## Au2Pd5Zn (space group I4/mmm, No. 139)
r2SCAN results
permittivity at 633 nm (ε1): -10
permittivity at 633 nm (ε2): 15

## Al5Rh6Sc (space group Cmmm, No. 65)
r2SCAN results
permittivity at 633 nm (ε1): 2.1
permittivity at 633 nm (ε2): 16

## AuCuGa (space group P4_2/mmc, No. 131)
r2SCAN results
permittivity at 633 nm (ε1): -11
permittivity at 633 nm (ε2): 24

## La2Pt4Sr3Zn2 (space group P-3m1, No. 164)
r²SCAN+rVV10 results
permittivity at 633 nm (ε1): -4.5
permittivity at 633 nm (ε2): 14